cubic Li<sub>3</sub>AlN<sub>2</sub> in No. 206 | r2SCAN | mean Bader charge on lithium atoms 0.85 e | mean Bader charge on aluminum atoms 2.45 e | mean Bader charge on nitrogen atoms -2.50 e
trigonal PdRhTeO<sub>6</sub> in No. 163 | r2SCAN | mean Bader charge on palladium atoms 1.33 e | mean Bader charge on rhodium atoms 1.52 e | mean Bader charge on tellurium atoms 3.31 e | mean Bader charge on oxygen atoms -1.03 e